Calculations on an As_Al center in Ba3Al3As5 (space group R-3c, rhombohedral) (36f position, fractional coordinates 0.03, 0.48, 0.05, synthesis conditions most favouring the defect) with r²SCAN+rVV10 with HSE06 band edges yield a defect formation energy at mid-gap of 0.98 eV.